With HSE06, we obtain for Ac4O4Se3 (Amm2) a calculated band gap of 2.29 eV.
With HSE06, we obtain for Dy2Sn2O7 (Fd-3m) (remark: 4f levels left out) a calculated band gap of 4.54 eV.
Calculations on YSeI (Pmmn) (-1% biaxial strain in the (001) plane) with HSE06+D3 yield a calculated band gap of 3.10 eV.
With HSE06, we obtain for Pb2FeSbO6 (Fm-3m) (remark: not the ground state) a calculated band gap of 2.72 eV.